First-principles data

compound & space group & method & result \\
\hline
AlCo₅ & P-62m & r2SCAN & volume 11.1 Å³ per atom \\
ZnPd₆Hf & P4/mmm & r2SCAN & mean Bader charge (Hf) 1.86 e; mean Bader charge (Pd) -0.40 e; mean Bader charge (Zn) 0.54 e \\